| Formula | Space group | System | Method | Lattice thermal conductivity along the a axis within a single 100 nm grain [W/(m·K)] | Intragrain lattice thermal conductivity along b for a grain size of 100 nm [W/(m·K)] | Phonon thermal conductivity in the c direction inside one 100 nm grain [W/(m·K)] |
|---|---|---|---|---|---|---|
| NaNdO2 | No. 141 | at 600 kelvin | r²SCAN | 2.0 | 2.0 | 2.1 |
| ordered LiTa0.5Nb0.5O2 | No. 187 | at 300 kelvin | r²SCAN | 22 | 22 | 2.0 |
| Li2Si3O7 | No. 57 | at 600 kelvin | r²SCAN | 2.2 | 2.9 | 2.6 |
| BiScS2 | P1 | at 300 K | r²SCAN+rVV10 | 2.1 | 1.9 | 0.60 |
| ordered Cu3Ta0.5Nb0.5Te4 | No. 115 | at 600 kelvin | r²SCAN+rVV10 | 1.5 | 1.5 | 1.5 |
| KEuMo2O8 | No. 2 | at 600 kelvin | r²SCAN | 1.1 | 1.1 | 0.83 |
| BaMg2V2O8 | No. 142 | at 600 kelvin | r²SCAN | 1.5 | 1.5 | 2.3 |
| Cu3PSe4 | I-42m | at 300 K | r²SCAN | 1.7 | 1.7 | 1.6 |
| BaSnSi2O6 | No. 63 | at 600 kelvin | r²SCAN | 1.8 | 1.1 | 2.5 |
| perovskite RbCuF3 | No. 140 | at 300 kelvin | r²SCAN | 1.5 | 1.5 | 3.0 |
| La4NiCo3O12 | No. 2 | at 600 kelvin | r²SCAN+U | 2.1 | 2.0 | 1.6 |
| ScAlCO | No. 166 | at 300 kelvin | r²SCAN | 11 | 11 | 6.3 |